DFT results

Compound; Space group; Method; Result
TiSeS; P3m1; PBE+D3(BJ); unit cell volume (Z = 2) 118.9 Å³
Sr3Sn2Se5; P1; r2SCAN+rVV10; "unit cell volume 593.8 Å³; number of formula units Z 2"
GaAl(H2S)BrCl5·H2O; P21; r2SCAN+rVV10; volume of the unit cell (Z = 2) 585.8 Å³
V2CoNi2Si4; P3m1; DFT (PBEsol); unit cell volume (Z = 1) 118.9 Å³